Simulation summary

CsRbAg6S4 [C2/m] by HISS+SOC => unit cell volume 772.1 Å³, number of formula units Z 2
α-tin monosulfide by PET-OMat (a learned potential that was trained on PBE), at its own relaxed structure and not DFT's => unit cell volume (Z = 4) 205.2 Å³
W2Ru [P-3m1] by DFT (PBEsol) => unit cell volume 90.36 Å³, number of atoms in the cell 6, volume per atom 15.06 Å³
RbCaPS4 [P21/m] by r2SCAN meta-GGA => unit cell volume 367.5 Å³, number of formula units Z 2
Na2CuSi4O10 [P-1] by r²SCAN+U => cell volume V (Z = 2) 426.7 Å³, volume per atom 12.55 Å³
Y5PdTe4 [I4/m] by r²SCAN+SOC => cell volume V (Z = 2) 574.8 Å³
RbTiCdAs2 [P4_222] by r2SCAN meta-GGA => unit-cell volume (20 atoms) 556.6 Å³
NaCaHgSb [F-43m] by r²SCAN+rVV10 => cell volume (Z = 4) 425.5 Å³